| compound | symmetry | theory | volume of the conventional unit cell [Å³] | number of formula units Z |
|---|---|---|---|---|
| HfZr2S6 | P-3m1 | PBE | 182.9 | 1 |